Calculated properties

According to the study of doping limits (r2SCAN, against HSE06's band edges), zinc-blende GaAs in F-43m has an n-type Fermi-level pinning position below the conduction band edge of -0.34 eV, a p-type pinning energy relative to the VBM of -0.92 eV and a lower of the two doping limits, each measured into the gap from its band edge of -0.92 eV.
According to the study of doping limits (r2SCAN+rVV10, against HSE06's band edges), orthorhombic SrSc2Te4 in Pnma has an n-type Fermi-level pinning position below the conduction band edge of -0.24 eV and a p-type pinning energy relative to the VBM of -0.70 eV.